DFT results

We ran r2SCAN on AuSbF$_6$ [P$\bar{1}$] and found that its calculated hydrostatic deformation potential of the gap (dE_g/dlnV) is 1.84 eV and its calculated change in the smallest direct energy gap per unit volumetric strain is 1.50 eV.

We ran r2SCAN on TlCuSeO$_5$H [P2$_1$/m] and found that its calculated hydrostatic deformation potential of the gap (dE_g/dlnV) is 0.59 eV, its calculated change in the smallest direct energy gap per unit volumetric strain is 0.69 eV and its volume dependence of the magnetic moment, ∂ln m/∂ln V is 0.00.